DFT results

Al3GaO6 in Cm, #8; PET-OMAD-S+D3(BJ) (machine-learned potential); conventional cell volume (20 atoms) 190.2 Å³